We ran r2SCAN+U on Ba3VO5 in I4/mcm, no. 140 and found that its energy of formation is -2.9 eV/atom.
We ran r2SCAN+rVV10 shifted to the HSE06 gap on CdBr2 (cadmium bromide) in R-3m, no. 166 and found that its onset of direct absorption at 1 per μm is 4.25 eV, its calculated onset above band gap is 0.19 eV, its onset of direct absorption at 10 per μm is 4.97 eV, its direct absorption at 589 nm is 0.00 per μm and its efficiency of an ideal solar cell 0.5 μm thick by direct absorption is 0.0 %.
When V4Rh5Sb5 in I-4, no. 82 is calculated with r2SCAN, the mean electron mass is 1.20 m_e.
We ran r2SCAN+rVV10 on Bi3AuSe2 in P-3m1 and found that its plasma frequency is 3.15 eV, its rms Fermi velocity is 5.11 ×10⁵ m/s, its resistivity times mean free path is 27.2 ×10⁻¹⁶ Ω m², its lowest plasma frequency is 1.51 eV, its highest plasma frequency is 3.71 eV and its resistivity times mean free path along best axis is 20.2 ×10⁻¹⁶ Ω m².
When Co4Al2O9 in P-3c1, no. 165 (temperature: 300) is calculated with HSE06, the lattice thermal conductivity along c at 300 K by the Boltzmann equation in HSE06 is 55.63 W/(m K).
We ran r2SCAN on La2NiGeN in P2_1/m, no. 11 and found that its electrons per atom (filled shells, La 5d) is 1.8, its band centre from the Fermi level (filled shells, La 5d) is -2.20 eV, its electrons per atom (filled shells, La 4f) is 0.2, its band centre from the Fermi level (filled shells, La 4f) is -1.74 eV, its electrons per atom (filled shells, Ni 3d) is 8.7 and its band centre from the Fermi level (filled shells, Ni 3d) is -1.83 eV.
When a magnesium substitutional on scandium in zircon-type scandium arsenate in I4_1/amd, no. 141 (at the allowed chemical potentials that minimize its formation energy) is calculated with r2SCAN with HSE06 band edges, the formation energy with Fermi level at valence band top (charge 0) is 2.43 eV and the formation energy with Fermi level at valence band top (charge -1) is 3.53 eV.
We ran r2SCAN on Sc2ZrRh5Ge2 in P4/mbm, no. 127 and found that its mean Bader basin volume (Sc) is 10.9 Å³, its mean Bader basin volume (Zr) is 13.2 Å³, its mean Bader basin volume (Rh) is 20.1 Å³ and its mean Bader basin volume (Ge) is 13.7 Å³.
When MgRu2CoC in P4/mmm, no. 123 is calculated with MS-B86bl, the volume is 12 Å³/atom.
We ran HSE06 on the oxygen self-interstitial in Ti3Sn7O20 in Cmmm, no. 65 (remark: further charges may be stable) and found that its transition level above valence band (0/-2) is 2.72 eV and its transition level below conduction band (0/-2) is 0.99 eV.
When Mg(OH)F (magnesium hydroxyfluoride) in Pnma, no. 62 is calculated with r2SCAN, the energy of formation is -2.6 eV/atom.
When PtNiCu2Al6 in P3m1, no. 156 ((0001) biaxial strain, ε = +1%) is calculated with PET-OMat-S (machine-learned potential), the energy relative to the unstrained cell is 2.293 meV/atom and the mean in-plane stress, positive in tension is 2.408 GPa.
We ran r2SCAN+D3(BJ) on Sb2SSe2 in P-3m1, no. 164 (at the lattice parameters of In2SSe2) and found that its mean distance to the nearest neighbour is 2.773 Å and its mean distance from the Sb site to its 6 nearest neighbours is 2.802 Å.
We ran rev-vdW-DF2 on TaVW2 in Imm2, no. 44 (at the lattice parameters of TaNbW2) and found that its density of states within about 0.2 eV of the Fermi level is 0.873 states/eV per atom and its mean Fermi velocity is 4.409 10⁵ m/s.
We ran PBEsol on Zr4Rh4Bi3Sb in P-43m and found that its hole mass (harmonic mean over directions) is 0.391 m_e, its shear modulus (Hill average) is 59.80 GPa, its Young's modulus (Hill average) is 157.1 GPa, its highest zone-centre vibration of the computed cell is 211.1 cm⁻¹, its energy of mixing from ZrRhSb and ZrRhBi in the F-43m structure is 1.442 meV/atom and its Poisson's ratio (Hill average) is 0.314.
We ran r2SCAN on YRh7 in Fm-3m, no. 225 and found that its elastic constant (C11) is 337 GPa, its elastic constant (C12) is 168 GPa and its elastic constant (C44) is 154 GPa.